crystal, space group, system, method, result, measured
Cs2KRhF6, Fm-3m, -, DFT (r2SCAN), density 4.66 g cm⁻³; ΔE vs. competing phases -47 meV per atom; crystal binding energy relative to isolated atoms 3.96 eV per atom, "density 4.59 g/cm³ (elpasolite, powder)"
Bi2O3, Pna21, -, DFT (r2SCAN), density 9.13 g cm⁻³; ΔE vs. competing phases 58 meV per atom; crystal binding energy relative to isolated atoms 3.84 eV per atom, "Bi2O3 (P21/c): cohesive energy 3.61 eV per atom (heats of formation); Bi2O3 (α, P21/c): density 9.2 g/cm³ (directly measured density)"
SnCs₂GeBr₆, Pm, -, r2SCAN+rVV10, density 4.27 g cm⁻³; ΔE vs. competing phases 20 meV per atom; crystal binding energy relative to isolated atoms 3.09 eV per atom, -
ZnFe2F8, C2/m, -, r2SCAN+U, density 3.92 g cm⁻³; ΔE vs. competing phases 81 meV per atom, -
GdNaO₂, I4₁/amd, -, DFT (r2SCAN), density 6.22 g cm⁻³; ΔE vs. competing phases -117 meV per atom; crystal binding energy relative to isolated atoms 5.65 eV per atom, -
ZnReSc, P3m1, -, DFT (r2SCAN), density 9.73 g cm⁻³; crystal binding energy relative to isolated atoms 4.69 eV per atom; N(E_F) 0.821 per eV per atom, -
MgCoNi, Imma, -, DFT (r2SCAN), density 5.96 g cm⁻³; ΔE vs. competing phases 29 meV per atom; crystal binding energy relative to isolated atoms 3.76 eV per atom; N(E_F) 0.52 per eV per atom, -
CaReO3, P-1, -, DFT (r2SCAN), density 7.34 g cm⁻³; ΔE vs. competing phases 129 meV per atom; crystal binding energy relative to isolated atoms 5.84 eV per atom, -
RbTcF4, C2/c, -, r2SCAN+rVV10, density 4.70 g cm⁻³; ΔE vs. competing phases 157 meV per atom; crystal binding energy relative to isolated atoms 4.37 eV per atom, -
LiN, Pmmm, -, DFT (r2SCAN), density 1.91 g cm⁻³; ΔE vs. competing phases -44 meV per atom; N(E_F) 0.20 per eV per atom, -
SrHfP2, R-3m, -, r2SCAN+rVV10, density 6.05 g cm⁻³; ΔE vs. competing phases -54 meV per atom; crystal binding energy relative to isolated atoms 5.34 eV per atom; N(E_F) 0.10 per eV per atom, -
K₂CsAs₇P₄, P1, -, DFT (r2SCAN), density 3.20 g cm⁻³; ΔE vs. competing phases 43 meV per atom; crystal binding energy relative to isolated atoms 2.91 eV per atom, -
Pd₃Lu₇, P6₃mc, nonmagnetic calculation, DFT (r2SCAN), density 10.37 g cm⁻³; crystal binding energy relative to isolated atoms 4.82 eV per atom; N(E_F) 1.554 per eV per atom, -
WHfB₂, Amm2, -, DFT (r2SCAN), density 14.01 g cm⁻³; crystal binding energy relative to isolated atoms 7.38 eV per atom; N(E_F) 0.148 per eV per atom, -
CdRh₃B, Pm3̄m, -, DFT (PBE), density 10.13 g cm⁻³; ΔE vs. competing phases 13 meV per atom; crystal binding energy relative to isolated atoms 5.04 eV per atom; N(E_F) 0.93 per eV per atom, -
AcRbS₂, R3̄m, -, r2SCAN+rVV10, density 4.81 g cm⁻³; ΔE vs. competing phases -126 meV per atom; crystal binding energy relative to isolated atoms 4.89 eV per atom, -
BiKCs₂Br₆, I4/m, -, r2SCAN+rVV10, density 4.15 g cm⁻³; ΔE vs. competing phases 21 meV per atom; crystal binding energy relative to isolated atoms 2.98 eV per atom, -
Ni₂Cd₅O₈, Immm, -, DFT (r2SCAN), density 7.14 g cm⁻³; ΔE vs. competing phases 64 meV per atom; crystal binding energy relative to isolated atoms 3.63 eV per atom, -
Pb₂EuP₂, P6₃/mmc, -, r2SCAN+rVV10, density 6.90 g cm⁻³; ΔE vs. competing phases -11 meV per atom; crystal binding energy relative to isolated atoms 3.77 eV per atom; N(E_F) 0.08 per eV per atom, -
NpCrS₃, Pnma, -, DFT (r2SCAN), density 6.79 g cm⁻³; crystal binding energy relative to isolated atoms 4.97 eV per atom, -
BiOsO4, Cmcm, -, DFT (r2SCAN), density 9.73 g cm⁻³; ΔE vs. competing phases 11 meV per atom; crystal binding energy relative to isolated atoms 4.85 eV per atom, -
Al₂PdLi, Fm3̄m, -, DFT (PBE), density 4.88 g cm⁻³; ΔE vs. competing phases -82 meV per atom; crystal binding energy relative to isolated atoms 3.68 eV per atom; N(E_F) 0.23 per eV per atom, -
LiCa4(BO3)3, Cc, -, DFT (r2SCAN), density 2.92 g cm⁻³; ΔE vs. competing phases 29 meV per atom; crystal binding energy relative to isolated atoms 6.20 eV per atom, -
Pt₂IrV, Cmcm, -, DFT (r2SCAN), density 18.29 g cm⁻³; ΔE vs. competing phases 82 meV per atom; crystal binding energy relative to isolated atoms 6.24 eV per atom; N(E_F) 0.92 per eV per atom, -
SrFeSi2O6, I4/m, -, r2SCAN+U, density 3.59 g cm⁻³; ΔE vs. competing phases 37 meV per atom, -
Pd₂BaLi₂, I4/mmm, -, DFT (r2SCAN), density 5.64 g cm⁻³; crystal binding energy relative to isolated atoms 3.09 eV per atom; N(E_F) 0.166 per eV per atom, -
K3CrF6, R-3, -, r2SCAN+U, density 2.89 g cm⁻³, -
Sn₅AgSb₃P, R3m, -, r2SCAN+rVV10, density 6.95 g cm⁻³; ΔE vs. competing phases 70 meV per atom; crystal binding energy relative to isolated atoms 3.17 eV per atom; N(E_F) 0.26 per eV per atom, -
Cr₃LiO₈, Pnnm, -, r2SCAN+U, density 3.46 g cm⁻³, -
MnLi₂TeO₆, R3, -, DFT (PBE), density 4.99 g cm⁻³; ΔE vs. competing phases 58 meV per atom; crystal binding energy relative to isolated atoms 4.34 eV per atom, -
AgBI4, Aea2, -, r2SCAN+rVV10, density 4.86 g cm⁻³, -
In₃AuBa, I4mm, -, r2SCAN+rVV10, density 8.26 g cm⁻³; ΔE vs. competing phases -21 meV per atom; crystal binding energy relative to isolated atoms 3.41 eV per atom; N(E_F) 0.37 per eV per atom, -